First-principles data

crystal	space group	system	method	remark	result
tungsten dinitride (WN2)	Fd-3m, no. 227	Ta atom occupying a W lattice site	r2SCAN with HSE06 band edges	-	no. of unpaired e⁻ (charge 0) 1; no. of unpaired e⁻ (charge -1) 0.00
NbBaSbO6	P-31c, no. 163	missing Sb atom	r2SCAN with HSE06 band edges	-	no. of unpaired e⁻ (charge +1) 0.00; no. of unpaired e⁻ (charge 0) 1; no. of unpaired e⁻ (charge -1) 0.00; no. of unpaired e⁻ (charge -2) 1; no. of unpaired e⁻ (charge -3) 0.00; no. of unpaired e⁻ (charge -5) 0.00
ordered Sr0.25Ca0.75O	Pm-3m, no. 221	missing Ca atom	r2SCAN with HSE06 band edges	-	no. of unpaired e⁻ (charge -1) 1; no. of unpaired e⁻ (charge -2) 0.00
walstromite (Ca2BaSi3O9)	-	Co atom occupying a Ca lattice site, 2i site at (0.27, 0.22, 0.49)	r2SCAN with HSE06 band edges	-	no. of unpaired e⁻ (charge +2) 3; no. of unpaired e⁻ (charge +1) 4; no. of unpaired e⁻ (charge 0) 3; no. of unpaired e⁻ (charge -1) 2
Mg2SrSb2	P-3m1, no. 164	Mg self-interstitial	r2SCAN+rVV10 with HSE06 band edges	further charges may be stable	no. of unpaired e⁻ (charge +2) 0.00; no. of unpaired e⁻ (charge +1) 1; no. of unpaired e⁻ (charge 0) 0.00
double perovskite MoCaSr2O6	-	missing Mo atom	r2SCAN with HSE06 band edges	-	no. of unpaired e⁻ (charge +4) 0.00; no. of unpaired e⁻ (charge +3) 1; no. of unpaired e⁻ (charge +2) 2; no. of unpaired e⁻ (charge 0) 0.00; no. of unpaired e⁻ (charge -1) 1; no. of unpaired e⁻ (charge -2) 0.00
wolframite-type magnesium tungstate	-	Mg self-interstitial	r2SCAN with HSE06 band edges	further charges may be stable	no. of unpaired e⁻ (charge +2) 0.00; no. of unpaired e⁻ (charge +1) 1; no. of unpaired e⁻ (charge 0) 2
WLu2O6	P2_12_12_1, no. 19	missing W atom	r2SCAN with HSE06 band edges	-	no. of unpaired e⁻ (charge +2) 0.00; no. of unpaired e⁻ (charge +1) 1; no. of unpaired e⁻ (charge -1) 1; no. of unpaired e⁻ (charge -2) 0.00; no. of unpaired e⁻ (charge -3) 1; no. of unpaired e⁻ (charge -4) 0.00
Al10ZnO16	R3m, no. 160	missing Zn atom	r2SCAN with HSE06 band edges	-	no. of unpaired e⁻ (charge -1) 1; no. of unpaired e⁻ (charge -2) 0.00
fergusonite lutetium tantalate	C2/c, no. 15	Zr atom occupying a Lu lattice site	r2SCAN with HSE06 band edges	-	no. of unpaired e⁻ (charge +1) 0.00; no. of unpaired e⁻ (charge 0) 1; no. of unpaired e⁻ (charge -1) 0.00
SrGa2O4	P21/c	Mg on Ga's site, site 4e at 0.3 0.59 0.89	r2SCAN with HSE06 band edges	further charges may be stable	no. of unpaired e⁻ (charge 0) 1; no. of unpaired e⁻ (charge -1) 0.00
SrBiO2Br	Cmcm	Br vacancy	r2SCAN with HSE06 band edges	further charges may be stable	no. of unpaired e⁻ (charge +1) 0.00; no. of unpaired e⁻ (charge 0) 1; no. of unpaired e⁻ (charge -1) 0.00